MgO(100) grown on BeO(10-10)
functional: r²SCAN+rVV10 with HSE06 band edges
valence-band offset (film minus the substrate): 0.480 eV
conduction-band offset (film minus the substrate): -2.42 eV

SrTiO3(100) grown on SrZnF4(001)
functional: r²SCAN+rVV10 with HSE06 band edges
valence-band offset (film minus the substrate): 2.59 eV
conduction-band offset (film minus the substrate): -1.73 eV

RbCl(100) grown on TaON(100), coincidence cell 2
functional: r²SCAN+rVV10 with HSE06 band edges
valence-band offset (film minus the substrate): -0.231 eV
conduction-band offset (film minus the substrate): 2.98 eV

P-31m BaSb2O6(10-12) on I-43d Bi4Ge3O12(100)
functional: r²SCAN+rVV10 with HSE06 band edges
valence-band offset (film minus the substrate): -0.44 eV

LaCuOS(101) grown on Mg2Sn(111)
functional: r²SCAN+rVV10 with HSE06 band edges
valence-band offset (film minus the substrate): -1.74 eV
conduction-band offset (film minus the substrate): 1.08 eV

P42/mnm MgH2(110) on C2/c Ba2ZnO3(010)
functional: r²SCAN+rVV10 with HSE06 band edges
valence-band offset (film minus the substrate): -3.20 eV
conduction-band offset (film minus the substrate): -2.79 eV

P42/nmc ZrO2(001) on I41/a CaWO4(001)
functional: r²SCAN+rVV10 with HSE06 band edges
valence-band offset (film minus the substrate): 0.0161 eV
conduction-band offset (film minus the substrate): 0.127 eV

Mg2GeO4(111) grown on InGaO3(0001)
functional: r²SCAN+rVV10 with HSE06 band edges
valence-band offset (film minus the substrate): 0.51 eV
conduction-band offset (film minus the substrate): 2.46 eV

SnF3(100) grown on YNiBi(100)
functional: r²SCAN+rVV10 with HSE06 band edges
valence-band offset (film minus the substrate): -3.39 eV
conduction-band offset (film minus the substrate): 0.366 eV

AlGaN2(100) [wurtzite (11-20)] grown on Zn2PN3(100)
functional: r²SCAN+rVV10 with HSE06 band edges
valence-band offset (film minus the substrate): 0.209 eV
conduction-band offset (film minus the substrate): 0.386 eV

P21/c La2Si2O7(011) on P21/c LaTaO4(001), fit 2
functional: r²SCAN+rVV10 with HSE06 band edges
valence-band offset (film minus the substrate): 0.0448 eV
conduction-band offset (film minus the substrate): 1.99 eV

Bi4Si3O12(110) grown on TiS2(0001)
functional: r²SCAN+rVV10 with HSE06 band edges
valence-band offset (film minus the substrate): -2.05 eV